First-principles data

P-6m2 WN(10-10) on I4/mcm CsN3(110)
functional: r²SCAN+rVV10 with HSE06 band edges
remark: this method failed a lab check: a barrier's change between two metals on one substrate
n-type Schottky barrier: 4.85 eV
p-type Schottky barrier: 0.55 eV